Computed values

With r²SCAN+SOC, we obtain for Br8 Cs2 Nb1 Rb1 (P2/m) a r2SCAN E_g w/ SOC of 0.44 eV.

With r²SCAN+SOC, we obtain for Hf2ON2 (P1) a r2SCAN E_g w/ SOC of 2.34 eV.

With r²SCAN+SOC, we obtain for At3 K1 Na2 (I4/mmm) a r2SCAN E_g w/ SOC of 2.39 eV.

With r²SCAN+SOC, we obtain for ordered Mg0.75Cd0.25O (Pmn2_1) a r2SCAN E_g w/ SOC of 2.77 eV.

Calculations on C24H24N2O12 (P-1) with r²SCAN+SOC yield a r2SCAN E_g w/ SOC of 1.43 eV.

Calculations on Ba1 O3 Pt1 (P6_3mc) with r²SCAN+SOC yield a r2SCAN E_g w/ SOC of 2.23 eV.

With r²SCAN+SOC, we obtain for BaCaZr8(PO4)12 (P-1) a r2SCAN E_g w/ SOC of 5.09 eV.

Calculations on Ca1 Cu1 Sb1 Te3 (P2_1/m) with r²SCAN+SOC yield a r2SCAN E_g w/ SOC of 0.56 eV.

Calculations on Ba8 Br4 N3 P1 (R-3m) with r²SCAN+SOC yield a r2SCAN E_g w/ SOC of 1.20 eV.

With r²SCAN+SOC, we obtain for Ba1 La2 O5 Pt1 (P4/mbm) a r2SCAN E_g w/ SOC of 2.57 eV.

With r²SCAN+SOC, we obtain for LiYF4 (I41/a) a r2SCAN E_g w/ SOC of 8.92 eV. Measurements on it find a band gap of 10.0 eV (scheelite).

Calculations on Ba3 Br8 K2 (Cmmm) with r²SCAN+SOC yield a r2SCAN E_g w/ SOC of 4.44 eV.

Calculations on Bi2SeS2 (Immm) with r²SCAN+SOC yield a r2SCAN E_g w/ SOC of 0.32 eV.

Calculations on Ba8 F2 O1 Sb4 (I4/mmm) with r²SCAN+SOC yield a r2SCAN E_g w/ SOC of 0.50 eV.

With r²SCAN+SOC, we obtain for C14H12ClCuN2O4 (C2/c) a r2SCAN E_g w/ SOC of 1.03 eV.

Calculations on La1 Np1 O8 Y2 (P2/m) with r²SCAN+SOC yield a r2SCAN E_g w/ SOC of 0.20 eV.

Calculations on Al3 Ca1 Li1 N4 (I4_1/a) with r²SCAN+SOC yield a r2SCAN E_g w/ SOC of 3.56 eV.

With r²SCAN+SOC, we obtain for ZnH2Cl2 (P42/mmc) a r2SCAN E_g w/ SOC of 5.20 eV.

Calculations on C13H16ClNOS (P-1) with r²SCAN+SOC yield a r2SCAN E_g w/ SOC of 3.49 eV.

Calculations on ZnSn2Se4 (C2) with r²SCAN+SOC yield a r2SCAN E_g w/ SOC of 0.26 eV.

Calculations on As2 Fr4 Hg1 (R-3m) with r²SCAN+SOC yield a r2SCAN E_g w/ SOC of 0.57 eV.

With r²SCAN+SOC, we obtain for Rb6Ge2O7 (P21/c) a r2SCAN E_g w/ SOC of 3.61 eV.

With r²SCAN+SOC, we obtain for Ce1 Cs3 Se8 Y3 (R-3m) a r2SCAN E_g w/ SOC of 0.93 eV.

With r²SCAN+SOC, we obtain for K2BaPbF8 (P2/m) a r2SCAN E_g w/ SOC of 2.71 eV.